First-principles data

r2SCAN+U predicts that MnAs2O7 in #4 has an elastic constant (C44) of 60.0 GPa, an elastic constant (C55) of 27.7 GPa, an elastic constant (C66) of 48.7 GPa, an elastic constant (C15) of -13.1 GPa, an elastic constant (C25) of -25.2 GPa and an elastic constant (C35) of -14.6 GPa.

r²SCAN gives SrAg2SnS4 in #23 an elastic constant (C11) of 100 GPa, an elastic constant (C12) of 37.6 GPa, an elastic constant (C13) of 32.5 GPa, an elastic constant (C22) of 47.1 GPa, an elastic constant (C23) of 29.1 GPa and an elastic constant (C33) of 53.6 GPa.

r²SCAN predicts that Ba2Pt6ZnGe in #12 has an elastic constant (C11) of 136 GPa, an elastic constant (C12) of 76.8 GPa, an elastic constant (C13) of 76.5 GPa, an elastic constant (C22) of 157 GPa, an elastic constant (C23) of 78.8 GPa and an elastic constant (C33) of 138 GPa.

r²SCAN predicts that RhTe in #194 has an elastic constant (C11) of 188 GPa, an elastic constant (C12) of 112 GPa, an elastic constant (C13) of 102 GPa, an elastic constant (C33) of 206 GPa and an elastic constant (C44) of 33.2 GPa.